First-principles data

We ran r2SCAN+rVV10 on C2H8NNaO6P2 (P-1) and found that its hole density of states mass is 4.6 m_e, its effective density of valence states at 300 K is 2.5e+20 per cm³ and its distance to the next valence band is 0.04 eV.

When chursinite (Hg3AsO4) is calculated with r2SCAN, the hole density of states mass is 0.81 m_e, the effective density of valence states at 300 K is 1.8e+19 per cm³ and the distance to the next valence band is 0.27 eV.